We ran r²SCAN on ordered Cs0.25K0.75LuHfO4 [C2/m] and found that its mean surface energy of the equilibrium shape is 0.34 J/m², its share of the equilibrium shape on its main form of face is 66 %, its flatness of the equilibrium shape is 4.91, its elongation of the equilibrium shape is 1.18 and its formation energy of a 5 nm particle is -3.215 eV per atom. We ran r²SCAN on Zr3TlC2 [P63/mmc] and found that its mean surface energy of the equilibrium shape is 1.89 J/m², its share of the equilibrium shape on its main form of face is 34 %, its flatness of the equilibrium shape is 1.04, its elongation of the equilibrium shape is 1, its sphericity of the equilibrium shape is 0.91 and its formation energy of a 5 nm particle is -0.607 eV per atom. When TlBa6TiRu4O18 [P-3m1] (face: (0 0 1)) is calculated with r2SCAN+rVV10, the mean surface energy of the equilibrium shape is 0.51 J/m², the share of the equilibrium shape on its main form of face is 64 %, the flatness of the equilibrium shape is 3.6, the elongation of the equilibrium shape is 1, the sphericity of the equilibrium shape is 0.68 and the formation energy of a 5 nm particle is -2.203 eV per atom. When Sc2BiSe [R-3m] is calculated with GGA-PBEsol, the mean surface energy of the equilibrium shape is 0.491 J/m², the share of the equilibrium shape on its main form of face is 100 %, the flatness of the equilibrium shape is 1, the elongation of the equilibrium shape is 1.03, the sphericity of the equilibrium shape is 0.81 and the formation energy of a 5 nm particle is -1.085 eV per atom.